Simulation summary

Crystal, Space group, Theory, Remark, Result
In8Sb7As, Fmm2, GGA-PBEsol, -, cell volume V 2163 Å³; number of formula units Z 4; volume per atom 33.80 Å³
TiNi2Al3, "P-3m1, no. 164", EAM (force field), doubtful: it relaxed to a cell whose proportions differ from the given one's by over 8%, unit cell volume 91.33 Å³; number of atoms in the cell 6; volume per atom 15.22 Å³
NbNiGe, P4/nmm, HSE06, -, unit cell volume (6 atoms) 84.78 Å³; volume per atom 14.13 Å³
PdHf2O6, "P4_2/mnm, no. 136", r²SCAN, -, cell volume V (Z = 2) 215.3 Å³; volume per atom 11.96 Å³
TbAs, I4/mmm, SevenNet-l3i5 (machine-learned potential), -, unit cell volume 100.3 Å³; number of formula units Z 2
inverse spinel zinc orthostannate, "Imma, no. 74", LDA, -, unit cell volume 315.5 Å³; number of formula units Z 4
SrMgAl3, "I-4m2, no. 119", r²SCAN, -, unit cell volume 235.9 Å³; number of formula units Z 2
Sr3Ru2O7, Ccce, r²SCAN, -, volume of the conventional unit cell 629.8 Å³; number of atoms in the cell 48; volume per atom 13.12 Å³
Ge4Sn, R3m, MACE-MPA-0 (machine-learned potential), -, unit-cell volume (hexagonal axes) 768.2 Å³; number of formula units Z 6; volume per atom 25.61 Å³
hexagonal barium vanadium sulfide, -, r²SCAN, -, unit-cell volume (Z = 2) 224.3 Å³
Sr2SeTe, "R-3m, no. 166", SG4, -, unit cell volume (hexagonal axes) 394.3 Å³; number of atoms in the cell 12
Sn4SSe3, "Cmmm, no. 65", GGA-PBEsol, -, volume of the conventional unit cell (16 atoms) 408.5 Å³